Crystal & Symmetry & Method & Cell volume V (Z = 2) [Å³] \\
\hline
Zn$_4$Sb$_2$S & I4/mmm & PBEsol & 302.1 \\